{"compound": "HfTiMnAu", "space_group": "P4mm, #99", "system": "at the lattice parameters of HfTiMnNi", "method": "PET-OMat-S (machine-learned potential)", "lowest optical phonon at the zone centre (negative if imaginary) [cm⁻¹]": 113.4}
{"compound": "Ca6SeTe3S2", "space_group": "C2", "method": "HSE", "density [g/cm³]": 3.754, "mean distance to the nearest neighbour [Å]": 2.946, "lattice constant a [Å]": 7.473, "lattice constant b [Å]": 12.95, "lattice constant c [Å]": 7.465, "β of the conventional cell [°]": 110.1}
{"compound": "MgGa2SnN4", "space_group": "I-42m, #121", "method": "HSE", "calculated band gap [eV]": 2.40}
{"compound": "Na2PrDyO4", "space_group": "I-4m2, #119", "method": "r2SCAN shifted to the HSE06 gap", "remark": "4f levels left out", "onset of direct absorption at 1 per μm [eV]": 5.30, "calculated onset above band gap [eV]": 0.16, "onset of direct absorption at 10 per μm [eV]": 6.07, "direct absorption at 589 nm [per μm]": 0.00, "efficiency of an ideal solar cell 0.5 μm thick by direct absorption [%]": 0.0}
{"compound": "BaAg9", "space_group": "C2/m", "system": "(20-3) surface", "method": "GGA-PBEsol", "surface energy [J/m²]": 0.72}
{"compound": "Rb3PuNb2O8", "space_group": "P-3m1, #164", "method": "r2SCAN+U", "density [g/cm³]": 4.99}
{"compound": "MgAl(HPO4)(PO4)·2H2O", "space_group": "P2_1, #4", "method": "r²SCAN", "electrons per atom (filled shells, O 2p)": 5.1, "band centre from the valence band top (filled shells, O 2p) [eV]": -2.91}
{"compound": "AgSbO(SeO3)2", "space_group": "Cmcm", "system": "121Sb Mössbauer spectrum", "method": "r2SCAN+rVV10", "isomer shift against InSb (Sb) [mm/s]": 8.51, "quadrupole coupling (Sb) [mm/s]": 5.20, "field gradient Vzz (Sb) [×10²¹ V/m²]": -11.9, "field gradient's asymmetry (Sb)": 0.13}
{"compound": "Ba2CdO2I2", "space_group": "C2/m", "method": "r2SCAN+rVV10", "mean Bader charge (Ba) [e]": 1.52, "mean Bader charge (Cd) [e]": 1.05, "mean Bader charge (O) [e]": -1.32, "mean Bader charge (I) [e]": -0.73}
{"compound": "BaN2F", "space_group": "Pmmn, #59", "method": "r²SCAN", "site moments (N) [μB]": 0.15}
{"compound": "CdPb3SSeTe2", "space_group": "Cm, #8", "method": "PET-MAD-S 1.6 (machine-learned potential)", "lowest optical phonon at the zone centre (negative if imaginary) [cm⁻¹]": 29.30}
{"compound": "CuS2F", "space_group": "C222_1, #20", "method": "r2SCAN + spin-orbit coupling", "remark": "The undoped crystal's own electrons and holes change the coefficient by 10 μV/K or more up to 10²¹ per cm³ at 300 K, up to 10²¹ at 600 K and up to 10²¹ at 900 K, and the second set's often at heavier doping and lower temperature too. Those values, of which some even have their sign reversed, hang on the overlap, and on giving electrons and holes the same relaxation time. r2SCAN can close a real gap. HSE06 gives these bands no gap", "undoped conductivity over relaxation time (a, 300 K) [×10¹⁸ per Ω m s]": 52, "undoped conductivity over relaxation time (a, 600 K) [×10¹⁸ per Ω m s]": 53, "undoped conductivity over relaxation time (a, 900 K) [×10¹⁸ per Ω m s]": 54, "undoped conductivity over relaxation time (b, 300 K) [×10¹⁸ per Ω m s]": 130, "undoped conductivity over relaxation time (b, 600 K) [×10¹⁸ per Ω m s]": 130, "undoped conductivity over relaxation time (b, 900 K) [×10¹⁸ per Ω m s]": 130}